First-principles data

CaClNSr in R-3m by r2SCAN meta-GGA (remark: without LO-TO splitting) -> highest Γ-point phonon frequency 487 1/cm
IrNiSnTi in I-4m2 by r2SCAN meta-GGA -> highest spin moment of any atom 0.615 μ_B
Sr2GaSi in P21/m by r2SCAN meta-GGA -> elastic stiffness C46 4.0 GPa
AgI6InNa2 in R3 by r2SCAN+rVV10 -> average volume per atom 36.3 Å^3/atom
LuNaO8Pd6 in Pm-3 by r2SCAN meta-GGA -> reflectance at 450 nm 34 %, reflectance at 550 nm 30 %, reflectance at 633 nm 46 %, reflectance at 650 nm 46 %
ordered Mg0.75Hg0.25Se in Pmn2_1, Hg-on-Mg antisite defect, 2a (0, 0.17, 0) by DD-RSH-CAM (remark: further charges may be stable) -> (2+/0) CTL above the VBM 0.25 eV, (2+/0) CTL below the CBM 3.04 eV
Cu3Ga2Ni4 in P-3m1 by r2SCAN meta-GGA -> real permittivity ε′ at 633 nm -6.9, imaginary part of the relative permittivity at 633 nm 14
Ba3OSb2 in Pbam, neutral O vacancy, O-rich regime by r2SCAN+rVV10 -> E_form 4.99 eV
Zr2CoCuSn2 in P-4m2 by HSE06 hybrid DFT -> computed energy gap 0.44 eV
La2MgOY in P4/mmm, S incorporated on the O sublattice, 1 out of 6 by DFT (PBEsol) -> DOS within ~0.4 eV of EF 0.857 states/eV per atom
BaKO8Ru2 in C2/m by r2SCAN meta-GGA -> μ0M 0.16 T, electron spin polarisation at εF 100 %
Mg2InNbN4 in Pmn21 by r2SCAN meta-GGA -> elastic stiffness C11 232 GPa, elastic stiffness C12 108 GPa, elastic stiffness C13 101 GPa, elastic stiffness C22 217 GPa, elastic stiffness C23 92.1 GPa, elastic stiffness C33 181 GPa
AlFeHfRh in F-43m by r2SCAN meta-GGA -> average frequency weighted by the Hf partial VDOS 145 1/cm, average frequency weighted by the Fe partial VDOS 221 1/cm, average frequency weighted by the Rh partial VDOS 183 1/cm, average frequency weighted by the Al partial VDOS 291 1/cm
C2K2O4 in Pbam by HSE06 hybrid DFT -> computed smallest direct band-gap energy Eg,dir 4.38 eV
Ga11Mg3 in Immm by r2SCAN meta-GGA -> electronic density of states at the Fermi level N(EF) 0.33 per eV per atom
MgMoN2 in P63/mmc, +2.4% biaxial strain in the (11-20) plane by r2SCAN meta-GGA -> min. optical phonon freq. at Γ (imag. as negative) 109.6 1/cm, average lattice thermal conductivity at 300 K 39.25 W/mK, κL (⊥ c, 300 K) 48.59 W/mK, κph ∥ c at 300 K 20.57 W/mK, average lattice thermal conductivity of the isotopically pure crystal at 300 K 45.30 W/mK
AgTeTl in Pnma, I incorporated on the Te sublattice, in the growth regime where the defect forms most readily by r2SCAN+rVV10 with HSE06 band edges -> E_form at the VBM (q = +1) 0.17 eV, E_form at the VBM (q = 0) 1.26 eV
tetragonal BaC2 by r2SCAN meta-GGA -> crystal density 3.86 g/cm³, formation energy ΔEcp relative to the most competing phases 51 meV per atom, E_coh 5.84 eV/atom [measured: density 3.9 g/cm³ (X-ray density)]
huntite-type B4Fe3NdO12(11-23) surface, O termination above 2 O, O and Nd, from the bulk band edges by HSE06 hybrid DFT (remark: 4f levels left out) -> E_vac − E_VBM 7.75 eV
BaCa2Zn in I4/mmm by r2SCAN meta-GGA -> electronic density of states at the Fermi level N(EF) 0.85 per eV per atom
S2Se3Sr6Te in C2/m, 300 K by r2SCAN+rVV10 -> frequency at which the normalised accumulated lattice thermal conductivity reaches 50% 48 1/cm, frequency at which the normalised accumulated lattice thermal conductivity reaches 90% 106 1/cm
RuCuAl4 in C2/m by BEEF-vdW -> computed energy gap 0.00 eV
BaSe3Ti in P6_3/mmc, holes by r2SCAN + spin-orbit coupling (remark: The undoped crystal's own electrons and holes change the coefficient by 10 μV/K or more up to 10²¹ per cm³ at 300 K, up to 10²¹ at 600 K and up to 10²¹ at 900 K, and the second set's often at heavier doping and lower temperature too. Those values, of which some even have their sign reversed, hang on the overlap, and on giving electrons and holes the same relaxation time. r2SCAN can close a real gap. HSE06 gives these bands no gap) -> maximum PF/τ at 300 K 7.5 ×10¹⁰ W/(m K² s), maximum PF/τ at 600 K 20 ×10¹⁰ W/(m K² s), maximum PF/τ at 900 K 28 ×10¹⁰ W/(m K² s)
Ba2MgS4Sr in Cmmm by DFT (PBEsol) (remark: without LO-TO splitting) -> highest Γ-point phonon frequency 277 1/cm
Au2BaIn2 in Pnma by r2SCAN meta-GGA -> Fermi-level DOS projected onto Ba 5d orbitals (per eV per Ba atom) 0.65, Fermi-level DOS projected onto Au 5d orbitals (per eV per Au atom) 0.096, Fermi-level DOS projected onto In 5s orbitals (per eV per In atom) 0.066, Fermi-level DOS projected onto In 5p orbitals (per eV per In atom) 0.73
Mg2Zn3S3Te2 in R3m by r2SCAN+rVV10 -> formation enthalpy -1.04 eV/atom
PtRh, (10-11) thin film, roughly 9 Å in thickness, a {533} face of the cubic parent, outermost platinum substituted with silver by DFT-LDA -> workfunction 5.18 eV
Cu5Sn in C2/m by r2SCAN meta-GGA -> interband ε2 at 0.5 eV 49, interband ε2 at 0.75 eV 33, interband ε2 at 1 eV 19, interband ε2 at 1.25 eV 11, interband ε2 at 1.5 eV 6.8, interband ε2 at 2 eV 10
Sr5Mo2N7 in P-1 by r2SCAN meta-GGA -> elastic stiffness C45 4.1 GPa, elastic stiffness C46 1.4 GPa, elastic stiffness C56 5.9 GPa
YbNi2Si2 in I4/mmm by N12 -> min. optical phonon freq. at Γ (imag. as negative) 145.1 1/cm
ordered Mo3Ga0.5Al0.5 in Pm-3 by r2SCAN meta-GGA -> number of 3p electrons per aluminum atom in filled states 2.2, centroid of the occupied Al 3p PDOS (EF = 0) -3.30 eV
InAs (110) [F-43m]/GeTe (11-20) [R3m] interface by r2SCAN+rVV10 with HSE06 band edges -> VBO (film − the substrate) -0.640 eV, CBO (film − the substrate) -1.06 eV